First-principles data

* AgGaSe2(110)/SrSnO3(001) interface: r²SCAN+rVV10 work of separation 1.17 J/m², shortest distance across 1.89 Å, interface dipole 0.80 eV
* TiTaO4 [Pc]: r²SCAN+U magnetisation 0.17 T